Calculated properties

ZnMg3O4 (P3m1), (0001)-plane biaxial strain: +0.75% / DFT (r2SCAN) / energy relative to the unstrained cell 0.904 meV/atom / mean in-plane stress, positive in tension 1.837 GPa
Lu3ScGe4 (Cm), +2% biaxial strain in the (010) plane / DFT (r2SCAN) (remark: doubtful) / energy relative to the unstrained cell 9.872 meV/atom
AlN (F-43m), -3% biaxial strain in the (001) plane / mBEEF / energy relative to the unstrained cell 19.93 meV/atom / mean in-plane stress, positive in tension -10.50 GPa
NaCsSeF6 (P312), (0001)-plane biaxial strain: -2% / DFT (LDA) / energy relative to the unstrained cell 2.003 meV/atom / mean in-plane stress, positive in tension -0.842 GPa
AgPt4Sr2Sb3 (P-4m2), -1.5% strain applied along the [001] axis / DFT (r2SCAN) / energy relative to the unstrained cell 0.822 meV/atom / uniaxial stress, positive in tension -0.940 GPa
15R-ZnS, (0001)-plane biaxial strain: +0.8% / DFT (PBEsol) / energy relative to the unstrained cell 1.197 meV/atom / mean in-plane stress, positive in tension 1.235 GPa
CaMg3Se4 (Cm), -3.6% uniaxial strain along [010] / vdW-DF3-opt1 / energy relative to the unstrained cell 4.224 meV/atom / uniaxial stress, positive in tension -1.361 GPa
SnCd3SeTe3 (Amm2), +3% shear strain between [100] and [010] / DFT (r2SCAN) / energy relative to the unstrained cell 0.983 meV/atom / shear stress 0.316 GPa